First-principles data

According to r2SCAN, half-Heusler LiCdAs (F-43m) has a volume of the unit cell (Z = 4) of 247.4 Å³. At the MACE-MPA-0 (machine-learned potential) level, tetragonal RuNiAl₂ (P4/mmm) shows a cell volume V of 51.62 Å³ and a number of formula units Z of 1.